Simulation summary

According to r2SCAN+rVV10 with HSE06 band edges, rhombohedral strontium cyanamide (011̄2) on a monoclinic Y₂MoO₆(010) substrate has a valence band lineup (SrCN₂ measured from Y₂MoO₆) of 1.04 eV and a conduction band lineup (SrCN₂ measured from Y₂MoO₆) of 2.12 eV.